Simulation summary

Formula & Symmetry & Method & Result \\
\hline
cesium lead protactinium sulfide (CsPbPaS4) & Imma & r2SCAN+rVV10 & EFG Vzz (Pa) 33.9 ×10²¹ V/m²; EFG asymmetry (Pa) 0.70 \\
Eu-Tl compound EuTl3 & P63/mmc & r2SCAN & EFG Vzz (Eu) 2.70 ×10²¹ V/m²; EFG asymmetry (Eu) 0.15; Eu NQCC (absolute value) 59.0 MHz; highest ν_NQR(Eu) 17.6 MHz; EFG Vzz (Tl) 14.2 ×10²¹ V/m²; EFG asymmetry (Tl) 0.44 \\
francium manganese chloride (Fr2MnCl4) & I4/mmm & r2SCAN+U+rVV10 & EFG Vzz (Fr) 0.50 ×10²¹ V/m²; EFG asymmetry (Fr) 0.00; EFG Vzz (Mn) -2.57 ×10²¹ V/m²; EFG asymmetry (Mn) 0.00; Mn NQCC (absolute value) 20.5 MHz; highest ν_NQR(Mn) 6.15 MHz \\
orthorhombic VCaO3 & Pnma & r2SCAN+U & EFG Vzz (Ca) -2.12 ×10²¹ V/m²; EFG asymmetry (Ca) 0.25; Ca NQCC (absolute value) 2.09 MHz; highest ν_NQR(Ca) 0.444 MHz; EFG Vzz (V) -4.01 ×10²¹ V/m²; EFG asymmetry (V) 0.99 \\
Zr6C4As & Cmcm & r2SCAN & EFG Vzz (As) -7.75 ×10²¹ V/m²; EFG asymmetry (As) 0.53; As NQCC (absolute value) 58.3 MHz; highest ν_NQR(As) 30.5 MHz \\
lanthanum nickel iodide (La2Ni2I) & P-6m2 & r2SCAN+rVV10 & EFG Vzz (La) -2.40 ×10²¹ V/m²; EFG asymmetry (La) 0.00; La NQCC (absolute value) 11.9 MHz; highest ν_NQR(La) 2.56 MHz; EFG Vzz (I) 11.2 ×10²¹ V/m²; EFG asymmetry (I) 0.00 \\
CaAu2In3 & Pmc21 & r2SCAN & EFG Vzz (Ca) 1.19 ×10²¹ V/m²; EFG asymmetry (Ca) 0.12; Ca NQCC (absolute value) 1.17 MHz; highest ν_NQR(Ca) 0.251 MHz \\
Ba-Ag compound BaAg5 & F-43m & r2SCAN & EFG Vzz (Ba) 0.00 ×10²¹ V/m² \\
MnSn3Te4 & Cmmm & r2SCAN+rVV10 & EFG Vzz (Mn) 0.58 ×10²¹ V/m²; EFG asymmetry (Mn) 0.82; Mn NQCC (absolute value) 4.66 MHz; highest ν_NQR(Mn) 1.27 MHz \\
Ca-Cu-Zn-Ga compound Ca2CuZn3Ga4 & P-4m2 & r2SCAN & EFG Vzz (Ca) 0.99 ×10²¹ V/m²; EFG asymmetry (Ca) 0.33; Ca NQCC (absolute value) 0.977 MHz; highest ν_NQR(Ca) 0.207 MHz; EFG Vzz (Cu) -0.29 ×10²¹ V/m²; EFG asymmetry (Cu) 0.00 \\
molybdenum iron germanide (Mo2Fe3Ge) & R-3m & r2SCAN & EFG Vzz (Mo) -4.57 ×10²¹ V/m²; EFG asymmetry (Mo) 0.00; Mo NQCC (absolute value) 2.43 MHz; highest ν_NQR(Mo) 0.729 MHz; EFG Vzz (Fe) -5.30 ×10²¹ V/m²; EFG asymmetry (Fe) 0.92 \\
thallium silver fluoride (TlAgF4) & Cmmm & r2SCAN & EFG Vzz (Tl) 24.6 ×10²¹ V/m²; EFG asymmetry (Tl) 0.82; EFG Vzz (Ag) -0.82 ×10²¹ V/m²; EFG asymmetry (Ag) 0.64 \\
lanthanum cobalt aluminum silicide (LaCoAl4Si2) & P4/mmm & r2SCAN & EFG Vzz (Si) 1.52 ×10²¹ V/m²; EFG asymmetry (Si) 0.00 \\
Ir-Ga-Al compound Ir4Ga3Al & P4/mmm & r2SCAN & EFG Vzz (Al) 0.22 ×10²¹ V/m²; EFG asymmetry (Al) 0.00; Al NQCC (absolute value) 0.770 MHz; highest ν_NQR(Al) 0.231 MHz \\
Mg-Pd-Ga compound MgPd2Ga4 & P42/mnm & r2SCAN & EFG Vzz (Mg) 2.25 ×10²¹ V/m²; EFG asymmetry (Mg) 0.32; Mg NQCC (absolute value) 10.8 MHz; highest ν_NQR(Mg) 3.18 MHz; EFG Vzz (Pd) 2.70 ×10²¹ V/m²; EFG asymmetry (Pd) 0.14 \\
C15H13Cl3EuN3O & P-1 & r2SCAN+rVV10 & EFG Vzz (O) -13.9 ×10²¹ V/m²; EFG asymmetry (O) 0.74; O NQCC (absolute value) 8.61 MHz; highest ν_NQR(O) 2.38 MHz \\